First-principles data

Formula	Space group	Theory	Remark	Result
Na3Sb	Pmm2	DFT (LDA)	-	unit cell volume 106.2 Å³; number of atoms in the cell 4
RuIr2Zn6Pd3	Cmmm	PET-MAD-S 1.6 (machine-learned potential)	-	unit cell volume 328.4 Å³; number of formula units Z 2
WPt5Zn4	P4/mmm	r2SCAN+rVV10	-	unit cell volume (Z = 1) 142.4 Å³; volume per atom 14.24 Å³
cuprite (Cu2O)	-	MS2	-	unit cell volume 76.54 Å³; number of atoms in the cell 6; volume per atom 12.76 Å³
Pd3Cu	I4/mmm	r2SCAN+rVV10	-	unit cell volume 111.6 Å³; number of atoms in the cell 8
ScTi2Ni4Pd5	P4/mmm	DFT-r2SCAN	-	unit cell volume 163.3 Å³; number of atoms in the cell 12
MgLi2SiSe2S2	C2	DFT-r2SCAN	-	unit cell volume (Z = 2) 347.9 Å³
Al7InP8	P-3m1	DFT-r2SCAN	-	unit cell volume 266.0 Å³; number of formula units Z 1; volume per atom 16.62 Å³
HfZrPt12In2	I4/mmm	DFT-r2SCAN	-	unit cell volume (32 atoms) 517.5 Å³; volume per atom 16.17 Å³
thortveitite-type Cr2P2O7	-	MACE-MPA-0 (machine-learned potential)	not the ground state	unit cell volume (Z = 2) 266.9 Å³
TaNb2C3	P-6m2	DFT-PBEsol	-	unit cell volume 136.0 Å³; number of formula units Z 2; volume per atom 11.33 Å³
Ba2TiTaO6	Fm-3m	DFT-r2SCAN	-	unit cell volume (40 atoms) 532.0 Å³
BaPb3Al2Nb2O12	I4mm	SevenNet-l3i5 (machine-learned potential)	-	unit cell volume 515.0 Å³; number of atoms in the cell 40; volume per atom 12.87 Å³
Ti6NiGe2	P-62m	DFT-r2SCAN	-	unit cell volume (Z = 1) 142.0 Å³
α-WCl6	-	PBE+D3	-	unit cell volume (hexagonal axes, Z = 3) 544.7 Å³
LaSeCl	Pnma	r2SCAN+rVV10	-	unit cell volume 301.0 Å³; number of formula units Z 4
K2GeMoN4	I-4	DFT-PBEsol	-	unit cell volume (16 atoms) 263.2 Å³
BaSrBi4O12	C2/m	PET-OMat-S (machine-learned potential)	-	unit cell volume 632.7 Å³; number of formula units Z 2
ZrSn2O6	Cmmm	DFT-r2SCAN	-	unit cell volume (Z = 4) 445.3 Å³; volume per atom 12.37 Å³
Ti4RuPd	P4/mmm	PET-MAD-S 1.6 (machine-learned potential)	-	unit cell volume 94.21 Å³; number of atoms in the cell 6
WGeSi	I4mm	PET-MAD-S 1.6 (machine-learned potential)	-	unit cell volume (6 atoms) 85.05 Å³
Ba2ScNbO6	P4/mmm	DFT-PBE	-	unit cell volume (10 atoms) 143.1 Å³
Au4Si	Im-3m	DFT-r2SCAN	-	unit cell volume 193.5 Å³; number of atoms in the cell 10; volume per atom 19.35 Å³
BaBiSbO6	P312	PET-OMat-S (machine-learned potential)	-	unit cell volume (Z = 1) 156.2 Å³